Within MACE-MPA-0 (machine-learned potential), half-Heusler YAuSn is found to have a cell volume (Z = 4) of 307.5 Å³ and a volume per atom of 25.63 Å³.
θ-TaN (space group P-6m2) was studied in AM05, where its cell volume V equals 21.19 Å³ and its number of formula units Z equals 1.
fcc Rh was studied in DFT (PBE), where its volume of the unit cell equals 56.14 Å³ and its number of atoms in the cell equals 4.
Within HSE06 hybrid DFT, TaNi (space group Pmma) is found to have a volume of the unit cell of 56.15 Å³, a number of atoms in the cell of 4 and a volume per atom of 14.04 Å³.
Within r2SCAN+D4, orthorhombic K$_3$AlP$_2$ (space group Ibam) is found to have a unit-cell volume of 685.5 Å³ and a number of formula units Z of 4.
orthorhombic CsMg$_2$BiTe (space group Pnma) was studied in HSE06+D3, where its unit-cell volume (20 atoms) equals 653.2 Å³ and its volume per atom equals 32.66 Å³.
Within HSE06+D3, InOI (space group Pmmn) is found to have a unit cell volume of 139.7 Å³, a number of formula units Z of 2 and a volume per atom of 23.28 Å³.
simple cubic Bi was studied in rSCAN, where its volume of the conventional unit cell (1 atom) equals 34.68 Å³.